Simulation summary

Ba(PF6)F (No. 2); DFT-r2SCAN; single-axis rms displacement u_rms (Ba, 0 K) 0.041 Å; single-axis rms displacement u_rms (P, 0 K) 0.047 Å; single-axis rms displacement u_rms (F, 0 K) 0.069 Å
kesterite copper cadmium tin selenide; optB86b-vdW (remark: doubtful: it includes the strain energy of another functional's geometry); E_form -0.33 eV per atom
CsLi2(NH2)3 (No. 63), p-type conduction; HSE06 with spin–orbit coupling; thermopower at 300 K for a doping level of 1e+18 cm⁻³ 589 μV/K; thermopower at 300 K for a doping level of 1e+19 cm⁻³ 392 μV/K; thermopower at 300 K for a doping level of 1e+20 cm⁻³ 203 μV/K; thermopower at 300 K for a doping level of 1e+21 cm⁻³ 60 μV/K
strontium molybdenum arsenide (SrMoAs2) (No. 122); DFT-HSE06; computed energy gap 0.00 eV
ordered In0.5Ga0.25Al0.25N (No. 38), uniaxial [100] strain of +1%; B3PW91; absorption edge at α = 10 μm⁻¹ 3.225 eV; reflectance R at λ = 589 nm 18.31 %; real refractive index (589 nm) 2.496; 589 nm extinction coefficient 0.007; real refractive index (193 nm) 2.620; 193 nm extinction coefficient 0.756
cesium rubidium silver arsenide (CsRb2Ag3As2) (No. 166), neutral Rb antisite on the Cs site, 32-atom supercell, elemental reference states; PET-OMat-S (machine-learned potential); energy of formation 0.14 eV
Ba2Si (Pnma), Ba vacancy, site 4c at 0.02 0.25 0.17, in the growth that favours it most; r2SCAN with HSE06 band edges (remark: further charges may be stable); E_form at the VBM (q = +2) 1.93 eV; E_form at the VBM (q = +1) 2.01 eV; E_form at the VBM (q = 0) 1.93 eV; E_form at the VBM (q = -1) 1.94 eV; E_form at the VBM (q = -2) 1.96 eV
lanthanum cadmium silicide (La2CdSi) (No. 225); MACE-MPA-0 (machine-learned potential); minimum optical phonon frequency ω_min at the Γ point (imaginary modes negative) 82.45 1/cm
calcium gallium chloride (Ca3Ga2Cl8) (No. 12); r2SCAN+rVV10 shifted to the HSE06 gap; static index of refraction (electronic only) 1.77; electronic part of the relative permittivity (ε_el) 3.12; real refractive index (589 nm) 1.81; birefringence in the long-wavelength limit 0.005; optical anisotropy Δn (589 nm) 0.005; Abbe no. 26
MgGa2 intermetallic (No. 194), (0001) surface, outermost layer half a plane of Mg, subsurface Ga; DFT-r2SCAN; outward relaxation of surface Mg atoms relative to the slab center -0.22 Å
CrAuPd6 intermetallic (No. 123); DFT-PBEsol (remark: not the ground state); elastic constant C13 172.1 GPa; elastic constant C33 227.5 GPa; elastic constant C44 86.53 GPa; highest spin magnetic moment among all atomic sites 2.650 μB; Voigt-Reuss-Hill Poisson ratio ν_VRH 0.362; longitudinal wave velocity of the polycrystalline aggregate 4.646 km s⁻¹
neodymium titanium germanide (NdTiGe) (No. 129); DFT-r2SCAN; ρλ along the worst axis 23.6 ×10⁻¹⁶ Ω m²; current spin polarization 39 %
strontium thallium tantalum oxide (Sr2TlTaO6) (No. 12); DFT-PBEsol; E_form -2.53 eV per atom
TaTe2Br6 (P-1); r2SCAN+rVV10; bulk modulus K 14 GPa
ScMg5Ag6 intermetallic (No. 71); DFT-r2SCAN; single-crystal elastic constant C44 45.8 GPa; single-crystal elastic constant C55 14.3 GPa; single-crystal elastic constant C66 50.8 GPa
AgMgAsO4 (No. 82); DFT-r2SCAN; Kurtz–Perry effective second-harmonic generation coefficient d_KP 0.68 pm/V; maximum SHG coefficient d for parallel pump and harmonic polarizations 0.93 pm/V; Miller δ 0.105 pm/V
gadolinium palladium gold selenide (Gd2PdAuSe5) (No. 11); r2SCAN+rVV10 (remark: the magnetic order is undecided); highest magnetic moment on any atom 7.00 μB; spontaneous magnetization 0.80 T; magnitude of the spin polarization at the Fermi level 4 %
HfZr5Al3 (P63/mcm); DFT-r2SCAN; Hf 5d electron count per atom (filled states) 3.0; Hf 5d-band center vs. E_F (occupied states) -1.46 eV; Zr 4d electron count per atom (filled states) 3.1; Zr 4d-band center vs. E_F (occupied states) -1.43 eV; Al 3p electron count per atom (filled states) 2.4; Al 3p-band center vs. E_F (occupied states) -2.03 eV
calcium zirconium sulfide (Ca2ZrS4) (No. 55), at a temperature of 300 K; DFT-r2SCAN; frequency below which phonons contribute 50% of κ_L in 100 nm grains 81 1/cm; frequency below which phonons contribute 90% of κ_L in 100 nm grains 207 1/cm
Zr4Mo3 intermetallic (No. 12); EAM (force field); average volume per atom 19.1 Å³/atom
LaNi3In6 intermetallic (No. 59); DFT-r2SCAN; ρ 8.29 g/cm³; ΔE vs. competing phases 13 meV/atom; E_coh per atom 3.59 eV per atom; DOS at the Fermi level 0.42 per eV per atom
CsRu(SO4)2 (No. 148); DFT-r2SCAN; paramagnetic Curie temperature θ_p -4.8 K
hafnium platinum germanide (HfPtGe) (No. 62); DFT-r2SCAN; Hf 5d projected DOS at the Fermi level (states/eV per Hf atom) 0.092; Pt 5d projected DOS at the Fermi level (states/eV per Pt atom) 0.032; Ge 4s projected DOS at the Fermi level (states/eV per Ge atom) 0.001; Ge 4p projected DOS at the Fermi level (states/eV per Ge atom) 0.017
Sc2Cu2In intermetallic (No. 127), (100) surface, 14.3 Å thin film; WC (remark: doubtful: it includes the strain energy of another functional's geometry); surface energy σ 1.61 J/m2